Calculated properties

According to hybrid DFT (HSE06), Fr2NaAcCl6 [Fm-3m] has a volume of the unit cell (Z = 4) of 1446 Å³. According to DFT (r2SCAN), Cs4RbKSb2 [P-6m2] has a volume of the unit cell of 418.9 Å³ and a number of atoms in the cell of 8. According to DFT (PBE), GeSc2Se2Te2 [I-4m2] has a volume of the unit cell (Z = 2) of 376.0 Å³. According to DFT (PBE), KBiZr2O6 [P4/mmm] has a volume of the unit cell of 143.7 Å³, a number of atoms in the cell of 10 and a volume per atom of 14.37 Å³. According to rVV10, C6H12N2S4 [P-1] has a volume of the unit cell (24 atoms) of 251.3 Å³. According to DFT (r2SCAN), Y2Ir2Zn3 [C2/m] has a volume of the unit cell of 259.0 Å³ and a number of atoms in the cell of 14. At the DFT (r2SCAN) level, Ni5Ge [C2/m] shows a volume of the unit cell of 130.5 Å³ and a number of formula units Z of 2. At the MACE-MPA-0+D3(BJ) (machine-learned potential) level, ZrSn2S4Se2 [P3m1] shows a volume of the unit cell (Z = 1) of 205.9 Å³. According to DFT (PBEsol), SrCaCo4C4 [I422] has a volume of the unit cell (20 atoms) of 295.3 Å³. At the r2SCAN+D3(BJ) level, CuBi [Pmma] shows a volume of the unit cell of 171.3 Å³ and a number of atoms in the cell of 8. According to DFT (r2SCAN), Ga16BiAs15 [I-43m] has a volume of the unit cell (64 atoms) of 1487 Å³ and a volume per atom of 23.24 Å³. At the DFT (r2SCAN) level, LuRu3C [Pm-3m] shows a volume of the unit cell (5 atoms) of 69.20 Å³. At the PET-OMAD-S (machine-learned potential) level, Cd2SeTe [P3m1] shows a volume of the unit cell of 124.6 Å³, a number of formula units Z of 1 and a volume per atom of 31.14 Å³. According to AM05, C14 LaOs2 has a volume of the unit cell (Z = 4) of 222.6 Å³. At the r2SCAN+U level, K2CoWO2(PO4)2 [P41212] shows a volume of the unit cell (Z = 4) of 914.6 Å³. At the DFT (r2SCAN) level, AcPdRuO6 [P-31c] shows a volume of the unit cell of 253.1 Å³ and a number of atoms in the cell of 18.